First-principles data

crystal  symmetry  theory  remark  energy of mixing from ScTaGe4 and ScTaPb4 in the F222 structure [meV/atom]
ScTaPbGe₃  C2  GGA-PBE  doubtful: the cell and its end members may not have kept one structure  98.16